Computed values

r2SCAN predicts that TiCoNiGe (I-4m2) has a magnetic moment of 1.25 μB per formula unit.

r2SCAN predicts that HfTaCN (P4/mmm) has a total magnetic moment of 0.00 μB per formula unit.

r2SCAN gives V8Mo4Cr (C2/m) a magnetic moment of 0.00 μB per formula unit.

PBEsol+SOC gives MoCoRh5In (Pmmm) (remark: another spin order may be lower) a total spin moment of 0.79 μB/formula unit.

r2SCAN gives Ir2BeSi (Fm-3m) a magnetic moment of 0.00 μB/formula unit.

r2SCAN+U predicts that Cs3La3PuO8 (R-3m) has a total spin moment of 4.00 μB per formula unit.

HSE06 gives Ga2Ti2O7 (P21/c) a total magnetic moment per formula unit of 0.00 μB.

r2SCAN+rVV10 gives PtSnO3 (R-3) a magnetic moment of 0.00 μB per formula unit.

HSE06 gives elpasolite Cs2KAlF6 (Fm-3m) a magnetic moment per formula unit of 0.00 μB.

r2SCAN gives Gd3Co2Ge3 (Cmcm) a net magnetic moment of 19.2 μB/formula unit.

r2SCAN+rVV10 gives Ge8Se7S (P-1) a net magnetic moment of 0.00 μB/formula unit.

HSEsol predicts that Rb4RuO4 (C2/m) (remark: other calculations of this phase find no net moment) has a magnetic moment of 2.00 μB per formula unit.

r2SCAN gives Ti2VAl (P4/mmm) a net magnetic moment per formula unit of 2.0 μB.

r2SCAN gives Ho5Ni2Bi (I4/mcm) (remark: 4f moments left out) a net magnetic moment per formula unit of 0.00 μB.

HSE06 predicts that lanthanum oxide (R-3c) has a magnetic moment per formula unit of 0.00 μB.

HSEsol predicts that SrPbRu2O6 (I-42m) (remark: another spin order may be lower) has a magnetic moment of 4.0 μB per formula unit.

PBEsol gives Pd3NiZn2 (P4/mmm) (remark: another spin order may be lower) a magnetic moment of 0.55 μB per formula unit.

r2SCAN+U predicts that nickel tantalate (P321) has a magnetic moment per formula unit of 0.67 μB.

PBE+U predicts that CaFe3O4 (R-3c) has a magnetic moment of 0.00 μB per formula unit.

r2SCAN predicts that Sc2Ir3Al (P-3m1) has a total spin moment per formula unit of 0.00 μB.

PBE predicts that MoIrSe2Te2 (P2/m) (remark: another spin order may be lower) has a net magnetic moment of 0.90 μB/formula unit.

r2SCAN+U predicts that SnV2(P2O7)2 (P1) has a net magnetic moment of 4.00 μB per formula unit.

r2SCAN gives NaLa12Sn2VO24 (R-3) (remark: the magnetic order is undecided) a total magnetic moment per formula unit of 2.0 μB.

r2SCAN predicts that ZrTi3Be2B2 (Pmm2) has a magnetic moment of 0.01 μB/formula unit.